Calculated properties

Task: estimate the r2SCAN result for VIr3 in P63/mmc, No. 194.
Answer: shear modulus 204 GPa, Young's modulus 512 GPa, Poisson ratio 0.26, density 18.9 g/cm³, hydrostatic bulk modulus 350 GPa and universal anisotropy index 0.14

Task: estimate the r2SCAN+rVV10 result for TlGdTe2 in R-3m, No. 166.
Answer: shear modulus 21.1 GPa, Young's modulus 52.9 GPa, Poisson ratio 0.25, density 7.40 g/cm³, hydrostatic bulk modulus 35.3 GPa and universal anisotropy index 1.5
Experiment gives it a density of 7.26 g/cm³ (α-NaFeO2 type, X-ray density).

Q: What does r2SCAN+rVV10 give for Nb3SbTe3 in P63/m, No. 176?
A: The shear modulus is 41.5 GPa, the Young's modulus is 104 GPa, the Poisson ratio is 0.26, the density is 7.25 g/cm³, the hydrostatic bulk modulus is 70.7 GPa and the universal anisotropy index is 0.72.

Task: estimate the r2SCAN result for MgCuAl4 in Cmcm, No. 63.
Answer: shear modulus 41.7 GPa, Young's modulus 107 GPa, Poisson ratio 0.29, density 3.24 g/cm³, hydrostatic bulk modulus 84.3 GPa and universal anisotropy index 0.52

Q: What does r2SCAN give for Pd12AuIn3 in P4/mmm, No. 123?
A: The shear modulus is 42.3 GPa, the Young's modulus is 117 GPa, the Poisson ratio is 0.38, the density is 11.9 g/cm³, the hydrostatic bulk modulus is 165 GPa and the universal anisotropy index is 2.3.

Task: estimate the r2SCAN result for Ca2Ga2SiO6(OH)2 in I-42m.
Answer: shear modulus 43.6 GPa, Young's modulus 114 GPa, Poisson ratio 0.30, density 3.53 g/cm³, hydrostatic bulk modulus 95.7 GPa and universal anisotropy index 0.05

Q: What does r2SCAN give for wurtz-stannite Cu2CdSnS4?
A: The shear modulus is 25.4 GPa, the Young's modulus is 68.2 GPa, the Poisson ratio is 0.34, the density is 4.76 g/cm³, the hydrostatic bulk modulus is 70.8 GPa and the universal anisotropy index is 0.30.
As measured, Cu2CdSnS4 (tetragonal, I-42m) has a density of 4.766 g/cm³ (X-ray density).

Task: estimate the r2SCAN result for Sr2PdZn7 in P-4m2.
Answer: shear modulus 18.3 GPa, Young's modulus 49.8 GPa, Poisson ratio 0.36, density 6.16 g/cm³, hydrostatic bulk modulus 59.5 GPa and universal anisotropy index 0.70

Q: What does r2SCAN give for Sc4Zn in C2/m, No. 12?
A: The shear modulus is 34 GPa and the Young's modulus is 87 GPa.

Task: estimate the r2SCAN result for Ba2CePtO6 in Fm-3m, No. 225.
Answer: shear modulus 67.3 GPa, Young's modulus 176 GPa, Poisson ratio 0.31, density 7.81 g/cm³, hydrostatic bulk modulus 153 GPa and universal anisotropy index 0.45

Q: What does r2SCAN give for Ti8TaW11N20 in P4mm?
A: The shear modulus is 211 GPa and the Young's modulus is 521 GPa.

Task: estimate the r2SCAN result for LaIrC in P42/mmc, No. 131.
Answer: shear modulus 47.5 GPa, Young's modulus 128 GPa, Poisson ratio 0.35, density 9.94 g/cm³, hydrostatic bulk modulus 134 GPa and universal anisotropy index 6.5

Q: What does r2SCAN give for SrNb2V2O11 in R-3m?
A: The shear modulus is 41.9 GPa, the Young's modulus is 110 GPa, the Poisson ratio is 0.32, the density is 3.82 g/cm³, the hydrostatic bulk modulus is 97.4 GPa and the universal anisotropy index is 0.53.

Q: What does r2SCAN+U give for HfV3O9 in Cc?
A: The shear modulus is 25.5 GPa, the Young's modulus is 62.1 GPa, the Poisson ratio is 0.22, the density is 3.61 g/cm³, the hydrostatic bulk modulus is 35.5 GPa and the universal anisotropy index is 0.79.

Q: What does r2SCAN+rVV10 give for PtSb4Si4Te11 in P1, No. 1?
A: The shear modulus is 13 GPa and the Young's modulus is 34 GPa.

Task: estimate the r2SCAN result for TiRh5 in Cmmm, No. 65.
Answer: shear modulus 138 GPa, Young's modulus 352 GPa, Poisson ratio 0.27, density 11.2 g/cm³, hydrostatic bulk modulus 259 GPa and universal anisotropy index 0.46

Task: estimate the r2SCAN result for Sc2MnZn3 in P63/mmc, No. 194.
Answer: shear modulus 54.7 GPa, Young's modulus 135 GPa, Poisson ratio 0.24, density 5.61 g/cm³, hydrostatic bulk modulus 86.4 GPa and universal anisotropy index 0.04

Q: What does r2SCAN give for Y3HfP4 in Cmmm, No. 65?
A: The shear modulus is 74.0 GPa, the Young's modulus is 180 GPa, the Poisson ratio is 0.21, the density is 5.53 g/cm³, the hydrostatic bulk modulus is 104 GPa and the universal anisotropy index is 0.47.

Q: What does r2SCAN give for Sc4Ni2Ru in R-3m, No. 166?
A: The shear modulus is 45.9 GPa, the Young's modulus is 119 GPa, the Poisson ratio is 0.30, the density is 5.33 g/cm³, the hydrostatic bulk modulus is 96.7 GPa and the universal anisotropy index is 1.0.

Q: What does r2SCAN+rVV10 give for K2Pd3S4 in Fddd?
A: The shear modulus is 12 GPa and the Young's modulus is 32 GPa.

Q: What does r2SCAN give for Al11S16 in P-4m2, No. 115?
A: The shear modulus is 38.0 GPa, the Young's modulus is 99.1 GPa, the Poisson ratio is 0.30, the density is 2.72 g/cm³, the hydrostatic bulk modulus is 83.5 GPa and the universal anisotropy index is 1.1.

Q: What does r2SCAN give for MnCo2Ga5 in R-3m, No. 166?
A: The shear modulus is 54 GPa and the Young's modulus is 137 GPa.

Q: What does r2SCAN+U give for Sr3Cr2HfO9 in C2, No. 5?
A: The shear modulus is 110 GPa, the Young's modulus is 274 GPa, the Poisson ratio is 0.24, the density is 6.35 g/cm³, the hydrostatic bulk modulus is 178 GPa and the universal anisotropy index is 0.01.

Task: estimate the r2SCAN result for LaPd4Si2 in P42/mnm, No. 136.
Answer: shear modulus 50 GPa and Young's modulus 135 GPa